DFT results

At the r2SCAN+rVV10 level, the gallium thorium iodide GaThI (space group P-3m1, trigonal) shows a total magnetic moment of 0.00 μB/formula unit.
At the r2SCAN level, Ge3O8Si (space group P3221, trigonal) shows a total magnetic moment of 0.00 μB/formula unit.